Calculated properties

When monoclinic CuNiCoO4 in C2/m is calculated with r2SCAN+U, the electrons per atom (filled shells, O 2p) is 5.0 and the band centre from the Fermi level (filled shells, O 2p) is -4.23 eV.